According to r2SCAN+D3(BJ), monoclinic In3Ga2P2Sb3 in C2, monoclinic has a hole mass (harmonic mean over directions) of 0.097 m_e. According to r2SCAN+rVV10, monoclinic C8H40N4O16P4 in P21/c, monoclinic has an elastic constant (C11) of 44.5 GPa, an elastic constant (C12) of 12.5 GPa, an elastic constant (C13) of 14.6 GPa, an elastic constant (C22) of 36.6 GPa, an elastic constant (C23) of 9.1 GPa and an elastic constant (C33) of 48.7 GPa. According to r2SCAN+U, Li5Ni2O2F5 in I4/mmm has a volume of 8 Å³/atom. According to r2SCAN+rVV10 with HSE06 band edges, YPt2(100)/BaWO4(001) (remark: this method failed a lab check: a barrier's change between two metals on one substrate) has an electron barrier of 1.66 eV and a hole barrier of 4.55 eV. According to PBEsol, MgBeZn4Se2Te4 in Cm has an energy of formation of -0.5 eV/atom. At the r²SCAN level, melilite-type Sm2Be2GeO7 shows a bulk over shear modulus of 1.89, a longitudinal sound speed of 6.75 km/s, a transverse sound speed of 3.76 km/s, a mean sound speed of 4.18 km/s, a Debye temperature of 554 K and a minimum lattice thermal conductivity of 1.6 W/(m K). At the HSE06+SOC level, conduction-band electrons in monoclinic SrBiO2(NO3) in Cm, monoclinic shows a Seebeck coefficient at 900 K (doping 1e+18 per cm³) of -738 μV/K, a Seebeck coefficient at 900 K (doping 1e+19 per cm³) of -540 μV/K, a Seebeck coefficient at 900 K (doping 1e+20 per cm³) of -342 μV/K and a Seebeck coefficient at 900 K (doping 1e+21 per cm³) of -151 μV/K. At the r²SCAN level, NiPdSn in P21/m shows a colour CIELAB (L*) of 80, a colour CIELAB (a*) of 0.00, a colour CIELAB (b*) of 8 and a colour CIELAB (C*) of 8. According to PBEsol, orthorhombic Li5AgCu in Imm2, orthorhombic has a density of states within about 0.2 eV of the Fermi level of 0.355 states/eV per atom. At the r²SCAN level, monoclinic MgAu3In in P21/m, monoclinic shows a reflectance (450 nm) of 68 %, a reflectance (550 nm) of 75 %, a reflectance (633 nm) of 76 % and a reflectance (650 nm) of 76 %. According to r²SCAN, orthorhombic ZrCrFe in Amm2, orthorhombic has a mean Bader charge (Zr) of 1.22 e, a mean Bader charge (Cr) of -0.37 e and a mean Bader charge (Fe) of -0.85 e. At the r²SCAN level, La3Mo4O16F in P-1 (remark: without LO-TO splitting) shows a top optical phonon of 977 cm-1. According to r2SCAN with HSE06 band edges, H(i) in orthorhombic AgPS in Pnma, orthorhombic (in the growth environment that most promotes this defect) has a formation energy with Fermi level at valence band top (charge +1) of 1.09 eV and a formation energy with Fermi level at valence band top (charge -1) of 2.22 eV. According to r²SCAN, Li4CuAl3O8 in R-3m has a mean Bader basin volume (Li) of 2.8 Å³, a mean Bader basin volume (Cu) of 7.3 Å³, a mean Bader basin volume (Al) of 3.1 Å³ and a mean Bader basin volume (O) of 12.8 Å³. According to r2SCAN+rVV10, BaRhBiAs in P4/nmm has a nearest neighbours (Rh–As) of 2.49 Å, a nearest neighbours (Bi–Bi) of 3.09 Å and a nearest neighbours (Ba–As) of 3.48 Å. At the r²SCAN level, Ta2Co2Au in P4/mbm shows a colour CIELAB (L*) of 77, a colour CIELAB (a*) of -1, a colour CIELAB (b*) of 0.00 and a colour CIELAB (C*) of 1. According to r²SCAN, tetragonal Y2RhIr in P4/mmm, tetragonal (remark: metallic, and in good metals electrons carry most of the heat) has a bulk over shear modulus of 3.61, a longitudinal sound speed of 4.21 km/s, a transverse sound speed of 1.89 km/s, a mean sound speed of 2.14 km/s, a Debye temperature of 235 K and a minimum lattice thermal conductivity of 0.61 W/(m K). According to PBEsol, Cd4STe3 in P3m1 has a volume of 32 Å³/atom. According to r²SCAN, EuAuGe in Imm2 has a magnetisation of 1.24 T and a spin polarisation at Fermi level of 76 %. At the r²SCAN level, orthorhombic CaScZn10 in Pmmm, orthorhombic shows a colour CIELAB (L*) of 79, a colour CIELAB (a*) of 1, a colour CIELAB (b*) of -3 and a colour CIELAB (C*) of 3. At the r²SCAN level, cubic yttrium ruthenate in Fd-3m, cubic shows a vibrational free energy (50 K) of 66 meV/atom, a vibrational free energy (100 K) of 65 meV/atom, a vibrational free energy (200 K) of 56 meV/atom, a vibrational free energy (298 K) of 41 meV/atom, a vibrational free energy (600 K) of -43 meV/atom and a vibrational free energy (1000 K) of -210 meV/atom. At the r²SCAN level, monoclinic Ag2Pt3O8 in C2/m, monoclinic shows a states at the Fermi level per eV per atom of its element (Ag 4d) of 0.28, a states at the Fermi level per eV per atom of its element (Pt 5d) of 0.24 and a states at the Fermi level per eV per atom of its element (O 2p) of 0.18. According to r²SCAN, trigonal Ca3Sc in P-3, trigonal has an energy of formation of 0.0 eV/atom. According to r²SCAN, monoclinic TaVPd4 in C2/m, monoclinic has a net moment of 0.0 μB/atom.